Simulation summary

- orthorhombic SiP2 (Pbam), C replacing P (C(P)), 4h position, fractional coordinates 0.04, 0.88, 0.5: r²SCAN+rVV10 with HSE06 band edges (0/-) charge transition level above the VBM 0.71 eV, (0/-) charge transition level below the CBM 1.17 eV
- Pd2Si/CdSe (0001) interface: r²SCAN with HSE06 band edges (remark: this method failed a lab check: a barrier's change between two contacts on one III–V crystal; this method failed a lab check: a barrier's change between two nitrides or other such compounds on Si or Ge) φ_Bn 0.13 eV, φ_Bp 1.29 eV
- orthorhombic Si2N2O (110)/tetragonal Zr3GeO8 (001) heterointerface: r²SCAN+rVV10 with HSE06 band edges VBO (Si2N2O relative to Zr3GeO8) 1.45 eV, CBO (Si2N2O relative to Zr3GeO8) 2.38 eV
- tetragonal YSF, Y interstitial (Y(i)), defect formation energy minimized over growth conditions: r²SCAN with HSE06 band edges (remark: further charges may be stable) ΔE_f(q = +3) with the Fermi energy at the VBM -0.16 eV, ΔE_f(q = +2) with the Fermi energy at the VBM 1.91 eV, ΔE_f(q = +1) with the Fermi energy at the VBM 4.10 eV, ΔE_f(q = 0) with the Fermi energy at the VBM 6.36 eV
- junction between Ge and Ge0.15625Si0.84375, pseudomorphic on Si0.5625Ge0.4375(001): HSE06 + spin-orbit coupling CBO (Ge0.15625Si0.84375 relative to Ge) -0.529 eV, VBO (Ge relative to Ge0.15625Si0.84375) 0.748 eV, calculated energy gap of Ge 0.672 eV, calculated energy gap of Ge0.15625Si0.84375 0.891 eV
- SiSCl (P-1): r²SCAN+rVV10 V_zz at the Si nucleus -3.59 ×10²¹ V/m², (V_xx − V_yy)/V_zz at the Si site 0.20, V_zz at the S nucleus -12.6 ×10²¹ V/m², (V_xx − V_yy)/V_zz at the S site 0.51, magnitude of e²qQ/h at the S site 21.1 MHz, S NQR frequency ν_NQR (highest line) 11.0 MHz
- TiGeSi (P4/mmm): r2SCAN calculated VBM–CBM gap 0.00 eV
- La3RhIn3Ge2 (P-62m): r2SCAN unscreened Drude plasma energy 2.37 eV, minimum unscreened ħω_p over polarizations 2.05 eV, lowest volume plasmon energy E_p 13.10 eV, solar absorptance α_s (opaque) 48 %, visible transmittance T_vis at a film thickness of 10 nm 21 %, spectral width of the indefinite-permittivity range 0.01 eV